{"compound": "Ti3Sn", "space_group": "Pm-3m", "system": "on the lattice of Sc3Sn", "method": "DFT-r2SCAN", "elastic stiffness c12 [GPa]": 11.24, "elastic stiffness c44 [GPa]": 43.08, "largest on-site spin moment [μ_B]": 1.254, "ν_VRH": 0.059, "longitudinal sound speed in the polycrystalline material [km/s]": 3.927, "polycrystalline transverse sound velocity [km/s]": 2.688}
{"compound": "inverse Heusler Fe2CoGe", "method": "DFT-PBEsol", "elastic stiffness c12 [GPa]": 197.3, "elastic stiffness c44 [GPa]": 137.6, "largest on-site spin moment [μ_B]": 2.661, "ν_VRH": 0.330, "longitudinal sound speed in the polycrystalline material [km/s]": 6.146, "polycrystalline transverse sound velocity [km/s]": 3.095}
{"compound": "AlB2-type manganese diboride", "space_group": "P6/mmm", "method": "DFT-r2SCAN", "remark": "not the ground state; doubtful", "elastic stiffness c12 [GPa]": 194.2, "elastic stiffness c13 [GPa]": 20.17, "elastic stiffness c33 [GPa]": 151.3, "ν_VRH": 0.189}